According to r2SCAN+U+rVV10, VMoO5 (space group P4/n) has a temperature derivative of thermal pressure in the a direction at room temperature of 1.4 MPa/K, a ∂Pb/∂T at constant strain at room temperature of 1.4 MPa/K and a c-axis thermal pressure coefficient at room temperature of 2.0 MPa/K.
According to DFT-r2SCAN, CuAu-ordered GaAlN2 has a temperature derivative of thermal pressure in the a direction at room temperature of 2.0 MPa/K, a ∂Pb/∂T at constant strain at room temperature of 2.0 MPa/K and a c-axis thermal pressure coefficient at room temperature of 2.0 MPa/K.
At the DFT-r2SCAN level, calcite-type ScBO3 (space group R-3c) shows a temperature derivative of thermal pressure in the a direction at room temperature of 2.1 MPa/K, a ∂Pb/∂T at constant strain at room temperature of 2.1 MPa/K and a c-axis thermal pressure coefficient at room temperature of 2.9 MPa/K.
At the DFT-r2SCAN level, Ba2MnZn2As2O2 (space group I4/mmm) shows a temperature derivative of thermal pressure in the a direction at room temperature of 3.5 MPa/K, a ∂Pb/∂T at constant strain at room temperature of 3.5 MPa/K and a c-axis thermal pressure coefficient at room temperature of 2.6 MPa/K.
According to DFT-r2SCAN, LaMn4Al8 (space group I4/mmm) has a temperature derivative of thermal pressure in the a direction at room temperature of 3.6 MPa/K, a ∂Pb/∂T at constant strain at room temperature of 3.6 MPa/K and a c-axis thermal pressure coefficient at room temperature of 3.8 MPa/K.
At the DFT-r2SCAN level, Sr3MgGeN4 (space group Pnna) shows a temperature derivative of thermal pressure in the a direction at room temperature of 2.4 MPa/K, a ∂Pb/∂T at constant strain at room temperature of 2.1 MPa/K and a c-axis thermal pressure coefficient at room temperature of 2.7 MPa/K.